Calculated properties

crystal	symmetry	functional	remark	result
Sr24Hf3VO32	P4/mmm	HSEsol	the magnetic order is undecided	total magnetic moment per formula unit 1.00 μB
LiCo5S8	F-43m	r²SCAN	-	net magnetic moment per formula unit 2.00 μB
SrLaTiMoO6	P-1	r²SCAN	-	magnetic moment per formula unit 0.00 μB
KMgSb	P4/nmm	r²SCAN	-	net magnetic moment 0.00 μB per formula unit
BiNi5S4	P4/mmm	r2SCAN+rVV10	-	total spin moment per formula unit 0.00 μB
BaSnI	P-3m1	r2SCAN+rVV10	-	total spin moment per formula unit 0.00 μB
WO(PO4)	P4/n	r²SCAN	-	total spin moment per formula unit 0.00 μB
TiAgSn	F-43m	OFR2	not the ground state	total spin moment 0.81 μB per formula unit
Al4CO4	Cmc21	r2SCAN+rVV10	-	net magnetic moment 0.00 μB/formula unit
ScTi4N6	Cmcm	r²SCAN	-	total magnetic moment 0.00 μB per formula unit
Zr3Ga2N	P4_132	r²SCAN	the magnetic order is undecided	net moment per formula unit 0.60 μB
ThCr2Si2-type LaCo2Si2	-	r²SCAN	-	net magnetic moment 0.00 μB/formula unit
Ba4RuCrO8	P4/mmm	PBE+U	-	total magnetic moment 0.00 μB per formula unit
Tl2CN2	P-1	r2SCAN+rVV10	-	total spin moment per formula unit 0.00 μB
NbMo2Co3	P-6m2	GGA-PBEsol	another spin order may be lower	total spin moment per formula unit 1.48 μB
MgNi3B2	P6222	r²SCAN	-	total magnetic moment 0.00 μB/formula unit
TaFeB	P-62m	r²SCAN	the magnetic order is undecided	net magnetic moment 0.00 μB/formula unit
LaFe2P2	I4/mmm	r²SCAN	-	total magnetic moment 0.00 μB per formula unit
Ac3Au3Sb4	I-43d	r²SCAN	-	magnetic moment per formula unit 0.00 μB
GeRuSiO6	P4_2nm	r²SCAN	-	total spin moment per formula unit 0.00 μB
CdI2-type VTe2	-	rev-vdW-DF2+SOC	other calculations of this phase find no net moment	net moment per formula unit 0.77 μB
Pd2HfTaSe6	P-1	r2SCAN+rVV10	-	net moment per formula unit 0.00 μB
TaRu2	I4/mmm	r2SCAN+rVV10	-	total spin moment 0.00 μB/formula unit
Co2Pt2Ni	Imm2	r²SCAN	another spin order may be lower	magnetic moment 5.31 μB per formula unit